Computed values

At the r2SCAN level, CaAl₂As₂O₇ [#155] (remark: signs depend on the cell's orientation) shows a second-order NLO tensor element d11 of 1.73 pm/V.
At the PBEsol level, GaTaO4 [C2/m] shows a lowest Γ-point phonon frequency excluding acoustic modes (imaginary reported as negative) of 84.64 cm-1, a mean electronic dielectric constant ε∞ of 4.275 and a directionally averaged long-wavelength refractive index of 2.068.